First-principles data

optB86b-vdW+U run on α-PbO2-type O2Si finished: conventional cell volume = 93.64 Å³, number of atoms in the cell = 12
hybrid DFT (HSE06) run on Ge2W in P6_222, No. 180 finished: unit cell volume (Z = 3) = 134.4 Å³, volume per atom = 14.94 Å³
DFT-PBEsol run on C2CsN2RbS2 in Pmm2, No. 25 finished: unit cell volume (8 atoms) = 207.4 Å³, volume per atom = 25.93 Å³
DFT-PBEsol run on Co6Ge5SiTi in P6mm, No. 183 finished: volume of the unit cell = 160.9 Å³, number of formula units Z = 1
DFT-PBEsol run on LiLaTe2 in P3m1 finished: cell volume V (4 atoms) = 133.8 Å³
PET-OMat-S (machine-learned potential) run on CHf2N2Zr in P-3m1, No. 164 finished: volume of the conventional unit cell = 72.77 Å³, number of formula units Z = 1
hybrid DFT (HSE06) run on MgMnNi4Au2N2 in I4/mmm (remark: not the ground state; doubtful) finished: volume of the unit cell (20 atoms) = 241.4 Å³
HSE06+D3 run on C10H5ClO3 in P-1, No. 2 finished: cell volume (38 atoms) = 423.3 Å³
r2SCAN0 run on As6GeSi7 in C2/m, No. 12 finished: cell volume V (56 atoms) = 1348 Å³
BEEF-vdW run on BeCu2Se4Si in Pmm2, No. 25 finished: unit cell volume (8 atoms) = 166.2 Å³, volume per atom = 20.77 Å³
DFT-PBEsol run on Hg2Mg5S4Se3 in R3m, No. 160 finished: cell volume V (hexagonal axes, Z = 3) = 1045 Å³, volume per atom = 24.88 Å³
PET-OMat-S+D3(BJ) (machine-learned potential) run on C12H8AuN5O3 in C2, No. 5 finished: unit cell volume = 649.7 Å³, number of formula units Z = 2
PET-MAD-S 1.6+D3(BJ) (machine-learned potential) run on O1-NiO2 finished: unit cell volume (Z = 1) = 29.82 Å³
DFT-PBEsol run on GeFe2O4 in Fd-3m finished: cell volume V = 580.6 Å³, number of formula units Z = 8
DFT-PBE run on wurtzite AlN in P6_3mc, No. 186 finished: unit-cell volume = 42.69 Å³, number of atoms in the cell = 4
DFT (r2SCAN) run on Ba4Se3Te in R-3m, No. 166 finished: conventional cell volume (hexagonal axes) = 922.5 Å³, number of formula units Z = 3, volume per atom = 38.44 Å³
rVV10 run on BiBr2PTe2 in Pm, No. 6 finished: unit cell volume (6 atoms) = 193.5 Å³
DFT (r2SCAN) run on Li7MoO24Tc5 in Pmn2_1, No. 31 finished: unit cell volume (Z = 2) = 943.5 Å³
DFT-PBEsol run on fluorite CeO2 finished: unit-cell volume = 157.3 Å³, number of atoms in the cell = 12, volume per atom = 13.11 Å³
r2SCAN+rVV10 run on TiTaMo in I4mm finished: volume of the conventional unit cell = 99.48 Å³, number of formula units Z = 2
DFT (r2SCAN) run on BaCaO4 in P-1, No. 2 finished: volume of the conventional unit cell = 90.54 Å³, number of formula units Z = 1
DFT-PBEsol run on TiW2 in Fmmm finished: volume of the unit cell = 188.2 Å³, number of formula units Z = 4, volume per atom = 15.68 Å³
hybrid DFT (HSE06) run on CaF3Tl in R3c, No. 161 finished: cell volume (hexagonal axes) = 539.7 Å³, number of formula units Z = 6, volume per atom = 17.99 Å³
DFT-PBEsol run on AlAsAu3Sb in P2_1/m, No. 11 finished: unit cell volume = 234.0 Å³, number of formula units Z = 2